Calculations on LiH2N in C2/c with GW (G0W0@r2SCAN) yield a calculated electronic band gap of 5.24 eV.
Calculations on monoclinic SrLa3Cr4O12 in Cm with DFT-r2SCAN yield a minimum Cr–O interatomic distance of 1.93 Å, a minimum La–O interatomic distance of 2.43 Å and a minimum Sr–O interatomic distance of 2.50 Å.
Calculations on monoclinic SrY2Te4 in C2/m with DFT-r2SCAN yield a volume of 37.4 Å³ per atom.
With DFT-r2SCAN, we obtain for VPd3 on H-terminated diamond(110) an interface energy E_int of 0.71 J m-2.
With DFT-r2SCAN, we obtain for monoclinic Ag2Al in Cm a small-sphere absorption in water over the 400–700 nm range of 15 μm²/μm³ and a small-sphere absorption in water over the 700–1350 nm range of 3.8 μm²/μm³.
With DFT-r2SCAN, we obtain for the S–vacancy complex (S_O–Vac_O) in monoclinic Ga2O3 an association energy for (S_O–Vac_O)^{4+} formed from S_O^{2+} + Vac_O^{2+} (energy cost of separating the pair) of -0.28 eV, an association energy for (S_O–Vac_O)^{2+} formed from S_O^{0} + Vac_O^{2+} (energy cost of separating the pair) of 0.57 eV and an association energy for (S_O–Vac_O)^{0} formed from S_O^{0} + Vac_O^{0} (energy cost of separating the pair) of 0.07 eV.
Calculations on tetragonal Mn3FeCo4 in P4/mmm with DFT-r2SCAN yield a volume of 11.5 Å³ per atom.
With r2SCAN+rVV10, we obtain for orthorhombic Ca2Bi3 in Immm a principal EFG component Vzz at the Ca site of 1.08 ×10²¹ V/m², an electric field gradient asymmetry η at the calcium nucleus of 0.18, a modulus of the calcium nuclear quadrupole coupling e²Qq/h of 1.06 MHz and a highest pure quadrupole resonance frequency of calcium of 0.227 MHz.
Calculations on the Ca–Nb complex (Ca_Zr–Nb_Zr) in monoclinic ZrO2 with DFT-HSE06 yield an association energy for (Ca_Zr–Nb_Zr)^{1-} formed from Ca_Zr^{2-} + Nb_Zr^{1+} (energy cost of separating the pair) of 0.56 eV, an association energy for (Ca_Zr–Nb_Zr)^{2-} formed from Ca_Zr^{2-} + Nb_Zr^{0} (energy cost of separating the pair) of 0.12 eV and an association energy for (Ca_Zr–Nb_Zr)^{3-} formed from Ca_Zr^{2-} + Nb_Zr^{1-} (energy cost of separating the pair) of -0.29 eV.
Calculations on the (110) facet of tetragonal Sc5Ag4In in P4/mmm (7.2 Å film) with DFT-r2SCAN yield a surface energy σ of 1.23 J m-2.
With DFT-HSE06, we obtain for the (001) facet of monoclinic La5O2NS4 in C2/m (outermost layer half a layer of S, subsurface S and La, from the bulk band edges) a surface ionization energy of 5.95 eV.
Calculations on RbLuP2O7 in P21/c with DFT-r2SCAN yield a ΔHf of -2.90 eV/atom.
With DFT-r2SCAN, we obtain for Cu3MnS4 in I-42m a small-sphere absorption in water over the 400–700 nm range of 14 μm²/μm³ and a small-sphere absorption in water over the 700–1350 nm range of 30 μm²/μm³.
With DFT-PBEsol, we obtain for orthorhombic CrMoPt2Ni12 in Cmmm a ΔHf of -0.04 eV/atom.
Calculations on hexagonal RuV4S8 in P63/mmc with DFT-r2SCAN yield a ΔHf of -1.03 eV/atom.
Calculations on monoclinic C18H12Cl4 in P21/c with r2SCAN+rVV10 yield a minimum C–H interatomic distance of 1.08 Å, a closest C–C contact distance of 1.36 Å and a minimum C–Cl interatomic distance of 1.73 Å.
Calculations on tetragonal Mo5Ru3 in P4/mmm with DFT-r2SCAN yield a theoretical density of 10.79 g/cm³, an average nearest-neighbor distance of 2.652 Å, a unit-cell edge length a of 3.132 Å, a c-axis lattice parameter of 12.29 Å and an average Mo-site bond length (first coordination sphere) of 2.848 Å.
Calculations on hexagonal CsAuCl2 in P63/mmc with r2SCAN+rVV10 yield an electron effective mass of 0.84 m0.
With r2SCAN+rVV10, we obtain for Au(111)/TiO2(110) [P42/mnm] a shortest interatomic distance across the interface of 2.48 Å and an interface dipole of -0.02 eV.
With DFT-r2SCAN, we obtain for tetragonal Ca3Hg2In in P4/mmm a small-sphere absorption in water over the 400–700 nm range of 33 μm²/μm³ and a small-sphere absorption in water over the 700–1350 nm range of 5.0 μm²/μm³.
With HSE06 + SOC, we obtain for rhombohedral HgCd4S5 in R3m a Seebeck coefficient Sa of the undoped material at 900 K of -565 uV/K.
With r2SCAN+U, we obtain for inverse trirutile Cr2MoO6 (at 300 K) a cubic-to-harmonic force ratio in percent at classical thermal displacements of 14, a Γ_4ph as a percentage of Γ_total for heat-carrying phonons of 3 and a percent of lattice heat conduction due to interband phonon tunneling of 2.
Calculations on olivine-type NaGdGeO4 with DFT-r2SCAN yield an electron m* (∥ a) of 0.47 m0, an electron effective mass along c of 0.48 m0 and an electron effective mass along [010] of 0.51 m0.
Calculations on a neutral In vacancy (next to 1 As and 3 N) in In3Ga3N4As2 in Cm (36-atom cell, from the pure elements) with DFT-r2SCAN yield a defect formation energy of 0.33 eV.